Computed values

1. Na₂CaS₂ (P-3m1): PET-OMat-S+D3(BJ) (machine-learned potential) formation enthalpy -1.6 eV atom⁻¹
2. CsCl-type CdYb: DFT-r2SCAN B0 44 GPa
3. YSiO₂N (Cmcm): DFT-r2SCAN effective mass of electrons 0.53 m0
4. BaNiF₆ (barium hexafluoronickelate(IV)) (R-3m), +4.5% biaxial strain in the (0001) plane: r2SCAN-L (remark: doubtful) effective mass of electrons 2.43 m0
5. GdFeO3-type lanthanum titanium trioxide: r2SCAN+U magnetic moment per atom 0.0 Bohr magnetons per atom; vs experimental value: LaTiO3 (phase not stated): saturation moment per atom = 0.0014 μB (4.2 K, weak ferromagnet)
6. C12H10N6 (P-1): r2SCAN+rVV10 effective mass of electrons 2.20 m0
7. RhAs2 (P21/c): DFT-PBEsol frequency of the lowest Γ-point optical mode (negative values denote imaginary frequencies) 99.07 cm^-1, lattice thermal conductivity at 300 K, averaged over x, y and z 28.61 W/mK, average κL at 300 K (isotopically pure) 28.61 W/mK
8. CaZnSiO4·H2O (Cc): DFT-r2SCAN per-axis rms displacement of Ca atoms from equilibrium at 0 K 0.047 Å, per-axis rms displacement of Zn atoms from equilibrium at 0 K 0.043 Å, per-axis rms displacement of H atoms from equilibrium at 0 K 0.127 Å, per-axis rms displacement of Si atoms from equilibrium at 0 K 0.042 Å, per-axis rms displacement of O atoms from equilibrium at 0 K 0.059 Å
9. Y6RhP2S3 (C2/m): DFT-r2SCAN stiffness coefficient c11 174 GPa, stiffness coefficient c12 39.7 GPa, stiffness coefficient c13 49.6 GPa, stiffness coefficient c22 157 GPa, stiffness coefficient c23 70.0 GPa, stiffness coefficient c33 146 GPa
10. TaPrNaKO₅ (P4/nmm), at 300 K: DFT-r2SCAN κ_lat (a axis) 3.1 W/mK, lattice thermal conductivity κl in the b direction 3.1 W/mK, lattice thermal conductivity κl in the c direction 2.0 W/mK
11. Ba2Ga5Ge (Cmcm): DFT-r2SCAN n(Ba 5p) per atom summed over filled states 5.9, mean energy of the filled barium 5p states measured from the Fermi level -13.62 eV, n(Ga 4s) per atom summed over filled states 1.2, mean energy of the filled gallium 4s states measured from the Fermi level -6.39 eV, n(Ga 4p) per atom summed over filled states 2.3, mean energy of the filled gallium 4p states measured from the Fermi level -3.05 eV
12. MoV₂Ti (F-43m), (110) surface plane, 6.5 Å film: HSEsol+SOC (remark: doubtful: it includes the strain energy of another functional's geometry) surface formation energy 2.6 J/m2